Computed values

TiTl4Se4 (P21/c, monoclinic) by r²SCAN+rVV10 shifted to the HSE06 gap → long-wavelength index of refraction 2.87, electronic part of the relative permittivity (ε_el) 8.22, 589 nm refractive index 3.26, birefringence in the long-wavelength limit 0.105, Δn at 589 nm 0.155, photon energy at which the direct absorption coefficient reaches 1 μm⁻¹ 2.68 eV
K2MgNiF6 (P4/mmm) by r²SCAN+U shifted to the HSE06 gap → long-wavelength index of refraction 1.46, electronic part of the relative permittivity (ε_el) 2.14, 589 nm refractive index 1.47, birefringence in the long-wavelength limit 0.010, Δn at 589 nm 0.011, constringence 90
NpBr6Cl (C2/m, monoclinic) by r²SCAN+rVV10 shifted to the HSE06 gap → long-wavelength index of refraction 2.09, electronic part of the relative permittivity (ε_el) 4.39, 589 nm refractive index 2.53, birefringence in the long-wavelength limit 0.088, Δn at 589 nm 0.177, photon energy at which the direct absorption coefficient reaches 1 μm⁻¹ 1.88 eV
V2HfBa3O9 (C2, monoclinic) by r²SCAN+U shifted to the HSE06 gap → long-wavelength index of refraction 2.22, electronic part of the relative permittivity (ε_el) 4.94, 589 nm refractive index 2.33, birefringence in the long-wavelength limit 0.035, Δn at 589 nm 0.096, photon energy at which the direct absorption coefficient reaches 1 μm⁻¹ 2.96 eV
Al11MgLaO19 (P63mc, hexagonal) by r²SCAN shifted to the HSE06 gap → long-wavelength index of refraction 1.72, electronic part of the relative permittivity (ε_el) 2.95, 589 nm refractive index 1.73, birefringence in the long-wavelength limit 0.005, Δn at 589 nm 0.005, constringence 80; vs experimental value: Al11MgLaO19 (hexagonal, P63/mmc): refractive index 1.769 (single crystal, in the basal plane)
Cu3Fe4CmO12 (Im-3) by r²SCAN+U shifted to the HSE06 gap → long-wavelength index of refraction 2.85, electronic part of the relative permittivity (ε_el) 8.14, 589 nm refractive index 4.20, photon energy at which the direct absorption coefficient reaches 1 μm⁻¹ 2.08 eV, calculated onset energy in excess of the band gap E_g 0.00 eV, photon energy at which the direct absorption coefficient reaches 10 μm⁻¹ 2.15 eV
cubic N2O4 by r²SCAN+rVV10 shifted to the HSE06 gap → long-wavelength index of refraction 1.77, electronic part of the relative permittivity (ε_el) 3.15, 589 nm refractive index 1.82, constringence 24, photon energy at which the direct absorption coefficient reaches 1 μm⁻¹ 4.41 eV, calculated onset energy in excess of the band gap E_g 0.00 eV
Pm2O2(CO3) (Cmcm) by r²SCAN shifted to the HSE06 gap → long-wavelength index of refraction 1.85, electronic part of the relative permittivity (ε_el) 3.44, 589 nm refractive index 1.88, birefringence in the long-wavelength limit 0.088, Δn at 589 nm 0.093, constringence 49
double perovskite WNiBa2O6 by r²SCAN+U shifted to the HSE06 gap → long-wavelength index of refraction 2.16, electronic part of the relative permittivity (ε_el) 4.67, 589 nm refractive index 2.22, constringence 26, photon energy at which the direct absorption coefficient reaches 1 μm⁻¹ 4.77 eV, calculated onset energy in excess of the band gap E_g 0.23 eV
YCsP2Se7 (C2, monoclinic) by r²SCAN+rVV10 shifted to the HSE06 gap → long-wavelength index of refraction 2.38, electronic part of the relative permittivity (ε_el) 5.67, 589 nm refractive index 2.59, birefringence in the long-wavelength limit 0.075, Δn at 589 nm 0.152, photon energy at which the direct absorption coefficient reaches 1 μm⁻¹ 2.50 eV
C12H8INO2 (Fdd2, orthorhombic) by r²SCAN+rVV10 shifted to the HSE06 gap → long-wavelength index of refraction 2.00, electronic part of the relative permittivity (ε_el) 3.98, 589 nm refractive index 2.19, birefringence in the long-wavelength limit 0.746, Δn at 589 nm 1.112, photon energy at which the direct absorption coefficient reaches 1 μm⁻¹ 2.69 eV
Cs2Al2O7H6 (Aea2, orthorhombic) by r²SCAN shifted to the HSE06 gap → long-wavelength index of refraction 1.56, electronic part of the relative permittivity (ε_el) 2.42, 589 nm refractive index 1.57, birefringence in the long-wavelength limit 0.007, Δn at 589 nm 0.007, constringence 67
LuSc(BO3)2 (R-3) by r²SCAN shifted to the HSE06 gap → long-wavelength index of refraction 1.79, electronic part of the relative permittivity (ε_el) 3.21, 589 nm refractive index 1.81, birefringence in the long-wavelength limit 0.057, Δn at 589 nm 0.059, constringence 60
Eu2(SO4)3 (R-3c) by r²SCAN shifted to the HSE06 gap → long-wavelength index of refraction 1.57, electronic part of the relative permittivity (ε_el) 2.48, 589 nm refractive index 1.63, birefringence in the long-wavelength limit 0.028, Δn at 589 nm 0.049, constringence 8.7
BeCaAsF (P4/nmm, tetragonal) by r²SCAN shifted to the HSE06 gap → long-wavelength index of refraction 2.58, electronic part of the relative permittivity (ε_el) 6.63, 589 nm refractive index 2.78, birefringence in the long-wavelength limit 0.237, Δn at 589 nm 0.339, photon energy at which the direct absorption coefficient reaches 1 μm⁻¹ 2.77 eV